compound	symmetry	case	functional	result
SrMnSn	#129	neutral Sn vacancy, 24-atom cell	r²SCAN	avg. 1NN radial relaxation around the defect (+ outward, − inward) -0.297 Å; greatest distance moved by any host atom 0.321 Å
AgSiTeO6	#15	-	r²SCAN	G-modulus 55.0 GPa; elastic modulus (E) 144 GPa; transverse contraction ratio 0.31; ρ_calc 5.84 g/cm^3; bulk modulus 112 GPa; universal anisotropy index (5G_V/GR + KV/KR − 6) 2.0